LaAgZnGa2 (I-4m2)
functional: HSEsol
unit cell volume (10 atoms): 198.8 Å³
volume per atom: 19.88 Å³

Ca3Mg2Au2P4 (P-3m1)
functional: DFT-r2SCAN
unit cell volume: 233.2 Å³
number of atoms in the cell: 11
volume per atom: 21.20 Å³

Cr2Pd2Ag3Au (Fmmm)
functional: DFT-r2SCAN
unit cell volume (32 atoms): 517.8 Å³

Ba2Au5Sb2P (P-4m2)
functional: MACE-MPA-0 (machine-learned potential)
unit cell volume: 265.0 Å³
number of atoms in the cell: 10

Al8NP7 (P-4m2)
functional: PET-OMat-S (machine-learned potential)
unit cell volume: 307.6 Å³
number of formula units Z: 1

MgZnGe2P4 (I-4)
functional: SCAN+rVV10
unit cell volume: 331.6 Å³
number of atoms in the cell: 16

Ca3Nb2O8 (C2/m)
functional: r2SCAN0
unit cell volume: 374.6 Å³
number of atoms in the cell: 26

TiNbRuCo (P4mm)
functional: PET-OMat-S (machine-learned potential)
unit cell volume: 58.77 Å³
number of atoms in the cell: 4

BiPO4 (Cmcm)
functional: PBEsol+D3
unit cell volume: 315.5 Å³
number of atoms in the cell: 24

ZrHfO4 (P2/c)
functional: PET-MAD-S 1.6 (machine-learned potential)
unit cell volume: 170.6 Å³
number of formula units Z: 2
volume per atom: 14.22 Å³

AlFeO3 (R3c)
functional: GAM
remark: not the ground state
unit cell volume (hexagonal axes, Z = 6): 289.6 Å³
volume per atom: 9.654 Å³

NiAs-type MgS
functional: DFT-HSE06
unit cell volume (4 atoms): 70.44 Å³

Ca3Au4In (R-3m)
functional: DFT-r2SCAN
unit cell volume (hexagonal axes, 24 atoms): 540.0 Å³

HfMoN2 (P-6m2)
functional: DFT-PBEsol
unit cell volume (4 atoms): 42.18 Å³
volume per atom: 10.55 Å³

SrGa (Pnma)
functional: DFT-r2SCAN
unit cell volume (Z = 4): 250.6 Å³

Ni2HfGe2 (I4/mmm)
functional: DFT-HSE06
unit cell volume (10 atoms): 144.5 Å³
volume per atom: 14.45 Å³

Sn2C5Si (R3m)
functional: DFT-r2SCAN
unit cell volume (hexagonal axes): 298.1 Å³
number of formula units Z: 3

Ti2MoCr (P4/nmm)
functional: DFT-r2SCAN
unit cell volume: 126.2 Å³
number of formula units Z: 2

diamond cubic Si
functional: DFT-PBEsol
unit cell volume (8 atoms): 160.4 Å³

BaSrBiVO6 (R3)
functional: DFT-PBEsol
unit cell volume (hexagonal axes): 436.2 Å³
number of formula units Z: 3
volume per atom: 14.54 Å³

rock-salt CdTe (Fm-3m)
functional: r2SCAN+rVV10
unit cell volume: 220.8 Å³
number of atoms in the cell: 8
volume per atom: 27.60 Å³

cubic GaSb
functional: PET-OMAD-S+D3(BJ) (machine-learned potential)
unit cell volume (8 atoms): 219.9 Å³

Be3N2 (Pn-3m)
functional: DFT-r2SCAN
unit cell volume (Z = 2): 66.50 Å³

Sc2MoO6 (P42/mnm)
functional: DFT-r2SCAN
unit cell volume: 210.2 Å³
number of formula units Z: 2

Ta4CoSi (P4/mcc)
functional: DFT-r2SCAN
unit cell volume: 189.4 Å³
number of atoms in the cell: 12
volume per atom: 15.78 Å³

SrCd2Au2Al2 (R-3m)
functional: rev-vdW-DF2
unit cell volume (hexagonal axes): 475.0 Å³
number of formula units Z: 3

β-Na2S2
functional: PET-OMATPES (a learned potential that was trained on r2SCAN), at its own relaxed structure and not DFT's
unit cell volume (Z = 2): 174.9 Å³

zinc-blende CdS (F-43m)
functional: DFT (LDA)
unit cell volume: 195.3 Å³
number of atoms in the cell: 8

Al (Fm-3m)
functional: DFT-PBE
unit cell volume (4 atoms): 66.05 Å³
volume per atom: 16.51 Å³

LiFeO2 (P-4m2)
functional: r2SCAN+U
unit cell volume: 43.48 Å³
number of formula units Z: 1

Ag5In (P2/m)
functional: DFT-PBEsol
unit cell volume: 104.3 Å³
number of formula units Z: 1
volume per atom: 17.38 Å³

ZnBi2O6 (C2)
functional: DFT-PBEsol
unit cell volume: 230.7 Å³
number of formula units Z: 2